Calculated properties

| crystal | symmetry | case | method | remark | result | measured |
|---|---|---|---|---|---|---|
| Pd2Sn | P-62m | - | r2SCAN+SOC | - | calculated band gap E_g 0.00 eV | Pd2Sn (C37, Pnma): band gap 0 eV (a metal, no gap) |
| monoclinic TiVSe4 | #10 | - | r2SCAN+rVV10 | - | d ln μ/d ln V of the magnetic moment μ 0.12; modulus of hydrostatic compression 30.8 GPa | - |
| V5GaAl2 | - | (100) film, about 9 Å thick ({110} on the underlying tetragonal axes), with Zn for the outermost Al | HSE | - | calculated band gap E_g 0.00 eV | - |
| ZnHfN2 | I41/amd | electrons | r2SCAN+SOC | - | Seebeck coefficient S at T = 900 K and doping concentration 1e+18 cm⁻³ -583 μV/K; Seebeck coefficient S at T = 900 K and doping concentration 1e+19 cm⁻³ -386 μV/K; Seebeck coefficient S at T = 900 K and doping concentration 1e+20 cm⁻³ -198 μV/K; Seebeck coefficient S at T = 900 K and doping concentration 1e+21 cm⁻³ -74 μV/K | - |
| orthorhombic SrPd3Au2 | #65 | - | GGA-PBEsol | doubtful: the average over energy may be far from the value at the Fermi level itself, and can even change the other way | N(E) within ~0.4 eV of E_F 0.602 states/eV per atom | - |
| orthorhombic ZrNb2Ga | #63 | - | r²SCAN | - | bare plasma frequency ω_pl 4.08 eV; RMS Fermi velocity 3.70 ×10⁵ m/s; figure of merit ρ_0λ 12.0 ×10⁻¹⁶ Ω m²; lowest free-carrier plasma energy 2.67 eV; maximum plasma energy ħω_p 5.21 eV; ρ_0λ along the best axis 7.51 ×10⁻¹⁶ Ω m² | - |
| monoclinic Sc3AlGeO8 | #8 | - | MACE-MPA-0+D3(BJ) (machine-learned potential) | - | ΔH_f -3.11 eV/atom | - |
| monoclinic DyMoO4Cl | #12 | - | r²SCAN | - | c_v at 298 K 0.384 J/g·K | - |
| Rb2AuSn | I-4c2 | - | r²SCAN | - | density 5.26 g/cm³; signed distance to the hull of all other phases (positive above) 50 meV atom⁻¹; atomisation energy per atom 2.34 eV/atom | - |
| NaAlSiO4 | Pca21 | F on O's site, site 4a at -0.01 0.62 0.71 | HSE | - | (+1/−1) defect level above the top of the valence band 5.12 eV; (+1/−1) defect level below the bottom of the conduction band 1.41 eV | - |
| tetragonal AgZnNbO4 | #82 | -0.75% (001) biaxial strain | SG4 | - | strain energy per atom 0.261 meV atom⁻¹; mean in-plane stress (negative in compression) -0.232 GPa | - |
| monoclinic Sn4Bi | #14 | - | r2SCAN+rVV10 | - | Sn 5s partial density of states at the Fermi level per eV per Sn atom 0.082; Sn 5p partial density of states at the Fermi level per eV per Sn atom 0.38; Bi 6s partial density of states at the Fermi level per eV per Bi atom 0.036; Bi 6p partial density of states at the Fermi level per eV per Bi atom 0.46 | - |
| orthorhombic La4Bi3As | #65 | - | r2SCAN+rVV10 | - | bandgap calculated with spin–orbit coupling (SOC) 0.00 eV | - |
| triclinic C18H16FNO2S2 | #2 | - | r2SCAN+rVV10 | - | m_e* 26.00 mₑ | - |
| crystalline YZrN2 on amorphous Al2O3 with 4.5 O/nm² between them | - | - | r2SCAN with HSE06 band edges | a learned potential made the glass; doubtful | p-type barrier height 3.966 eV | - |
| orthorhombic AgGaSeS | #24 | - | r²SCAN | - | elastic tensor component C44 24.6 GPa; elastic tensor component C55 11.5 GPa; elastic tensor component C66 29.4 GPa | - |
| tetragonal Ni9Zn2Ga | #123 | - | r2SCAN+SOC | - | magnetocrystalline anisotropy constant -0.065 MJ/m³; magnetic anisotropy energy (MAE) -0.0059 meV per magnetic atom; μ₀M_spin 0.35 T | - |
| tetragonal CrGeNbO6 | #102 | - | r2SCAN+U | - | one-dimensional r.m.s. amplitude of vibration of chromium atoms at 0 K 0.035 Å; one-dimensional r.m.s. amplitude of vibration of germanium atoms at 0 K 0.033 Å; one-dimensional r.m.s. amplitude of vibration of niobium atoms at 0 K 0.032 Å; one-dimensional r.m.s. amplitude of vibration of oxygen atoms at 0 K 0.051 Å | - |
| trigonal YZr2N3 | #164 | - | r²SCAN | - | V/N 12.8 Å3/atom | - |
| Fe3Rh4Ga | P4/mmm | - | r²SCAN | - | Ga 4p electron count per atom (filled states) 2.4; band center ε_4p − E_F of occupied Ga states -4.42 eV | - |
| SrAg2Sn2 | I4/mmm | - | r²SCAN | - | ratio of absorption cross-section to particle volume for a small sphere suspended in water at wavelengths of 400 to 700 nm 26 μm²/μm³; ratio of absorption cross-section to particle volume for a small sphere suspended in water at wavelengths of 700 to 1350 nm 3.9 μm²/μm³ | - |
| rhombohedral Li3Ce3PuS8 | #166 | - | r²SCAN | - | V/N 23.6 Å3/atom | - |
| tetragonal BeZnSn2As4 | #82 | carbon at the arsenic position | HSE | - | acceptor ionization energy (0/−1) 0.03 eV; (0/−1) defect level below the bottom of the conduction band 1.12 eV | - |
| trigonal Pd2CuNiIn4Bi2 | #156 | superlattice period 1 + 1 | GGA-PBEsol | - | ΔH_f -0.15 eV/atom | - |